DFT results

Ti3UBa4O12 (I4/mmm) by r2SCAN+U → m_e* 1.50 m₀
Ti5C2N3 (Immm) by HSE06 → calculated bandgap 0.00 eV
In4NiIr (P4/mmm), same cell size and shape as IrNiSn4 by HSE06 (remark: without LO-TO splitting) → ω_max(Γ) 177 cm⁻¹
Fe3Zn (Immm) by PBEsol+DMFT → largest screened d-shell local moment in the paramagnetic phase 1.703 μB, highest instantaneous on-site magnetic moment of the d electrons 2.292 μB
PuCu2Rb2S4 (C2/m) by r2SCAN → formation energy relative to the convex hull 0.0 meV/atom, cohesive energy of the solid 4.01 eV atom⁻¹, crystal density 5.25 g/cm^3, DFT+SOC formation energy -1.307 eV atom⁻¹
TiVO3 (R3c) by r2SCAN with the gap of HSE06, with independent particles → film extinction coefficient at 365 nm 0.09, n (film, λ = 365 nm) 1.31
Ti2CaO5 (Pbam), substitutional Ni impurity at the Ti site, 4h site at (0.12, 0.64, 0.5) by r2SCAN with HSE06 band edges (remark: further charges may be stable) → number of singly occupied orbitals in the +4 charge state 4, number of singly occupied orbitals in the +2 charge state 4, number of singly occupied orbitals in the +1 charge state 3, number of singly occupied orbitals in the 0 charge state 2, number of singly occupied orbitals in the -1 charge state 1, number of singly occupied orbitals in the -2 charge state 2
PdTi2Si2 (P4/mbm) by r2SCAN → interband imaginary permittivity ε″ at 3 eV 13, interband imaginary permittivity ε″ at 5 eV 10
Y4CNS2 (P2/m) by r2SCAN → width of the hyperbolic frequency range 0.03 eV, mean imaginary dielectric constant ε₂ due to interband transitions at wavelengths of 800 to 2500 nm 0.31
LaZrGa (P4/nmm) by r2SCAN → Néel temperature 134 K, magnetic ordering temperature in the mean-field approximation 177 K, energy width of the spin-wave spectrum 321 meV, maximum magnon velocity v_max 40 km/s
MgAgSr2 (Amm2) by PBEsol → transverse acoustic velocity v_T in polycrystalline form 1.563 km/s, θ_D from elastic constants 161.3 K
MgCo2Zn3Sn2 (P3m1) by PBEsol → V/N 15.8 A^3/atom
CrErO4 (I4122), neutral O vacancy, under oxygen-rich conditions by r2SCAN+U → net magnetic moment change without the 4f contribution 2 μB
InGeO3 (P-31m), valence-band holes by r2SCAN with spin–orbit coupling → thermoelectric power at 600 K and a carrier density of 1e+18 cm⁻³ 678 μV K⁻¹, thermoelectric power at 600 K and a carrier density of 1e+19 cm⁻³ 480 μV K⁻¹, thermoelectric power at 600 K and a carrier density of 1e+20 cm⁻³ 287 μV K⁻¹, thermoelectric power at 600 K and a carrier density of 1e+21 cm⁻³ 126 μV K⁻¹
stage-1 CsC8(0001) slab by the study of adsorption in HSE06+D4 (starting from r2SCAN's structures) (remark: on one of two sides that nearly tie) → HSE06-D4 E_ad of O 1.34 eV
In4Au2Y3 (C2/m) by r2SCAN → mean atoms-in-molecules (AIM) charge on Y 1.66 e, mean atoms-in-molecules (AIM) charge on Au -1.53 e, mean atoms-in-molecules (AIM) charge on In -0.48 e